{"formula": "BaBi₂O₄", "sg": "R-3m", "case": "holes", "xc": "HSE06 + SOC", "thermopower S with 1e+18 carriers/cm³ at 600 K [μV/K]": 675, "thermopower S with 1e+19 carriers/cm³ at 600 K [μV/K]": 476, "thermopower S with 1e+20 carriers/cm³ at 600 K [μV/K]": 280, "thermopower S with 1e+21 carriers/cm³ at 600 K [μV/K]": 109}
{"formula": "ZrGeTe₃Se", "sg": "Cmc2₁", "case": "holes", "xc": "HSE06 + SOC", "thermopower S with 1e+18 carriers/cm³ at 600 K [μV/K]": 510, "thermopower S with 1e+19 carriers/cm³ at 600 K [μV/K]": 316, "thermopower S with 1e+20 carriers/cm³ at 600 K [μV/K]": 150, "thermopower S with 1e+21 carriers/cm³ at 600 K [μV/K]": 57}
{"formula": "Ge4SeS3", "sg": "P-1", "case": "electrons", "xc": "HSE06 + SOC", "thermopower S with 1e+18 carriers/cm³ at 600 K [μV/K]": -660, "thermopower S with 1e+19 carriers/cm³ at 600 K [μV/K]": -462, "thermopower S with 1e+20 carriers/cm³ at 600 K [μV/K]": -266, "thermopower S with 1e+21 carriers/cm³ at 600 K [μV/K]": -90}
{"formula": "Ag₂HgSiTe₂Se₂", "sg": "C2", "case": "holes", "xc": "r²SCAN + SOC", "remark": "The undoped crystal's own electrons and holes change the coefficient by 10 μV/K or more up to 10¹⁸ per cm³ at 600 K and up to 10¹⁹ at 900 K, and the second set's often at heavier doping and lower temperature too. Those values, of which some even have their sign reversed, hang on the gap, and on giving electrons and holes the same relaxation time. r2SCAN usually makes a gap too narrow. HSE06 gives these bands a gap of 0.88 eV", "thermopower S with 1e+18 carriers/cm³ at 600 K [μV/K]": 499, "thermopower S with 1e+19 carriers/cm³ at 600 K [μV/K]": 431, "thermopower S with 1e+20 carriers/cm³ at 600 K [μV/K]": 257, "thermopower S with 1e+21 carriers/cm³ at 600 K [μV/K]": 114}
{"formula": "CaBi₂HfO₆", "sg": "R3", "case": "holes", "xc": "HSE06 + SOC", "remark": "The holes are so heavy that they may hop rather than move in bands, which the calculation assumes", "thermopower S with 1e+18 carriers/cm³ at 600 K [μV/K]": 801, "thermopower S with 1e+19 carriers/cm³ at 600 K [μV/K]": 603, "thermopower S with 1e+20 carriers/cm³ at 600 K [μV/K]": 405, "thermopower S with 1e+21 carriers/cm³ at 600 K [μV/K]": 206}
{"formula": "minrecordite (CaZn(CO₃)₂)", "case": "holes", "xc": "HSE06 + SOC", "thermopower S with 1e+18 carriers/cm³ at 600 K [μV/K]": 819, "thermopower S with 1e+19 carriers/cm³ at 600 K [μV/K]": 621, "thermopower S with 1e+20 carriers/cm³ at 600 K [μV/K]": 423, "thermopower S with 1e+21 carriers/cm³ at 600 K [μV/K]": 228}
{"formula": "pyrochlore Bi2Sn2O7", "sg": "Fd-3m", "case": "electrons", "xc": "r²SCAN + SOC", "thermopower S with 1e+18 carriers/cm³ at 600 K [μV/K]": -524, "thermopower S with 1e+19 carriers/cm³ at 600 K [μV/K]": -330, "thermopower S with 1e+20 carriers/cm³ at 600 K [μV/K]": -172, "thermopower S with 1e+21 carriers/cm³ at 600 K [μV/K]": -111}
{"formula": "layered perovskite K₂MgF₄", "case": "electrons", "xc": "HSE06 + SOC", "thermopower S with 1e+18 carriers/cm³ at 600 K [μV/K]": -509, "thermopower S with 1e+19 carriers/cm³ at 600 K [μV/K]": -313, "thermopower S with 1e+20 carriers/cm³ at 600 K [μV/K]": -136}
{"formula": "PbPtF₆", "sg": "R-3m", "case": "electrons", "xc": "r²SCAN + SOC", "thermopower S with 1e+18 carriers/cm³ at 600 K [μV/K]": -555, "thermopower S with 1e+19 carriers/cm³ at 600 K [μV/K]": -359, "thermopower S with 1e+20 carriers/cm³ at 600 K [μV/K]": -182, "thermopower S with 1e+21 carriers/cm³ at 600 K [μV/K]": -87}
{"formula": "X2-scandium oxyorthosilicate", "case": "electrons", "xc": "HSE06 + SOC", "thermopower S with 1e+18 carriers/cm³ at 600 K [μV/K]": -735, "thermopower S with 1e+19 carriers/cm³ at 600 K [μV/K]": -537, "thermopower S with 1e+20 carriers/cm³ at 600 K [μV/K]": -338, "thermopower S with 1e+21 carriers/cm³ at 600 K [μV/K]": -141}
{"formula": "rubidium tetrafluoroaluminate (RbAlF₄)", "sg": "P4/mbm", "case": "holes", "xc": "r²SCAN + SOC", "remark": "The holes are so heavy that they may hop rather than move in bands, which the calculation assumes", "thermopower S with 1e+18 carriers/cm³ at 600 K [μV/K]": 870, "thermopower S with 1e+19 carriers/cm³ at 600 K [μV/K]": 671, "thermopower S with 1e+20 carriers/cm³ at 600 K [μV/K]": 473, "thermopower S with 1e+21 carriers/cm³ at 600 K [μV/K]": 276}
{"formula": "barium aluminum tantalate (Ba₂AlTaO₆)", "sg": "Fm-3m", "case": "electrons", "xc": "HSE06 + SOC", "thermopower S with 1e+18 carriers/cm³ at 600 K [μV/K]": -687, "thermopower S with 1e+19 carriers/cm³ at 600 K [μV/K]": -489, "thermopower S with 1e+20 carriers/cm³ at 600 K [μV/K]": -297, "thermopower S with 1e+21 carriers/cm³ at 600 K [μV/K]": -138}
{"formula": "SrWON₂", "sg": "P1", "case": "electrons", "xc": "HSE06 + SOC", "thermopower S with 1e+18 carriers/cm³ at 600 K [μV/K]": -609, "thermopower S with 1e+19 carriers/cm³ at 600 K [μV/K]": -412, "thermopower S with 1e+20 carriers/cm³ at 600 K [μV/K]": -220, "thermopower S with 1e+21 carriers/cm³ at 600 K [μV/K]": -54}
{"formula": "CaLa2O4", "sg": "Pnma", "case": "electrons", "xc": "HSE06 + SOC", "thermopower S with 1e+18 carriers/cm³ at 600 K [μV/K]": -605, "thermopower S with 1e+19 carriers/cm³ at 600 K [μV/K]": -407, "thermopower S with 1e+20 carriers/cm³ at 600 K [μV/K]": -218, "thermopower S with 1e+21 carriers/cm³ at 600 K [μV/K]": -62}
{"formula": "K2NiF4-type potassium tetrafluorozincate", "case": "holes", "xc": "HSE06 + SOC", "thermopower S with 1e+18 carriers/cm³ at 600 K [μV/K]": 702, "thermopower S with 1e+19 carriers/cm³ at 600 K [μV/K]": 504, "thermopower S with 1e+20 carriers/cm³ at 600 K [μV/K]": 311, "thermopower S with 1e+21 carriers/cm³ at 600 K [μV/K]": 162}
{"formula": "Lu3TaO7", "sg": "C2221", "case": "holes", "xc": "r²SCAN + SOC", "thermopower S with 1e+18 carriers/cm³ at 600 K [μV/K]": 738, "thermopower S with 1e+19 carriers/cm³ at 600 K [μV/K]": 540, "thermopower S with 1e+20 carriers/cm³ at 600 K [μV/K]": 345, "thermopower S with 1e+21 carriers/cm³ at 600 K [μV/K]": 168}
{"formula": "fergusonite thulium niobate", "case": "holes", "xc": "HSE06 hybrid DFT", "thermopower S with 1e+18 carriers/cm³ at 600 K [μV/K]": 739, "thermopower S with 1e+19 carriers/cm³ at 600 K [μV/K]": 541, "thermopower S with 1e+20 carriers/cm³ at 600 K [μV/K]": 346, "thermopower S with 1e+21 carriers/cm³ at 600 K [μV/K]": 173}
{"formula": "Sr2SnS4", "sg": "Ama2", "case": "holes", "xc": "HSE06 + SOC", "thermopower S with 1e+18 carriers/cm³ at 600 K [μV/K]": 734, "thermopower S with 1e+19 carriers/cm³ at 600 K [μV/K]": 536, "thermopower S with 1e+20 carriers/cm³ at 600 K [μV/K]": 339, "thermopower S with 1e+21 carriers/cm³ at 600 K [μV/K]": 150}
{"formula": "Zn₂TeSe", "sg": "I-42d", "case": "electrons", "xc": "HSE06 + SOC", "thermopower S with 1e+18 carriers/cm³ at 600 K [μV/K]": -322, "thermopower S with 1e+19 carriers/cm³ at 600 K [μV/K]": -144, "thermopower S with 1e+20 carriers/cm³ at 600 K [μV/K]": -46}
{"formula": "Tl₂PbCr₂O₈", "sg": "R-3m", "case": "holes", "xc": "r²SCAN + SOC", "thermopower S with 1e+18 carriers/cm³ at 600 K [μV/K]": 772, "thermopower S with 1e+19 carriers/cm³ at 600 K [μV/K]": 574, "thermopower S with 1e+20 carriers/cm³ at 600 K [μV/K]": 375, "thermopower S with 1e+21 carriers/cm³ at 600 K [μV/K]": 176}
{"formula": "Pt₅GaP", "sg": "P4/mmm", "case": "holes", "xc": "r²SCAN + SOC", "remark": "The undoped crystal's own electrons and holes change the coefficient by 10 μV/K or more up to 10²⁰ per cm³ at 300 K, up to 10²¹ at 600 K and up to 10²¹ at 900 K, and the second set's often at heavier doping and lower temperature too. Those values, of which some even have their sign reversed, hang on the overlap, and on giving electrons and holes the same relaxation time. r2SCAN can close a real gap. HSE06 gives these bands no gap", "thermopower S with 1e+18 carriers/cm³ at 600 K [μV/K]": 0, "thermopower S with 1e+19 carriers/cm³ at 600 K [μV/K]": 0, "thermopower S with 1e+20 carriers/cm³ at 600 K [μV/K]": 1, "thermopower S with 1e+21 carriers/cm³ at 600 K [μV/K]": 7}
{"formula": "BaCuScS₃", "sg": "Cmcm", "case": "electrons", "xc": "HSE06 + SOC", "thermopower S with 1e+18 carriers/cm³ at 600 K [μV/K]": -535, "thermopower S with 1e+19 carriers/cm³ at 600 K [μV/K]": -339, "thermopower S with 1e+20 carriers/cm³ at 600 K [μV/K]": -157, "thermopower S with 1e+21 carriers/cm³ at 600 K [μV/K]": -45}
{"formula": "Ag2MgGeS4", "sg": "Pmn21", "case": "electrons", "xc": "r²SCAN + SOC", "thermopower S with 1e+18 carriers/cm³ at 600 K [μV/K]": -406, "thermopower S with 1e+19 carriers/cm³ at 600 K [μV/K]": -216, "thermopower S with 1e+20 carriers/cm³ at 600 K [μV/K]": -76}
{"formula": "Ag₃InGa₂Se₆", "sg": "I-4", "case": "electrons", "xc": "r²SCAN + SOC", "remark": "The undoped crystal's own electrons and holes change the coefficient by 10 μV/K or more up to 10¹⁸ per cm³ at 900 K, and the second set's often at heavier doping and lower temperature too. Those values hang on the gap, and on giving electrons and holes the same relaxation time. r2SCAN usually makes a gap too narrow. HSE06 gives these bands a gap of 1.21 eV", "thermopower S with 1e+18 carriers/cm³ at 600 K [μV/K]": -289, "thermopower S with 1e+19 carriers/cm³ at 600 K [μV/K]": -124}